Calculations on K6NaCaSc(CN2)6 (R3m) with r²SCAN yield a volume of the conventional unit cell (hexagonal axes, Z = 3) of 1251 Å³. Calculations on wurtzite-stannite CZGeS with HSE yield a volume of the conventional unit cell of 301.7 Å³, a number of formula units Z of 2 and a volume per atom of 18.86 Å³.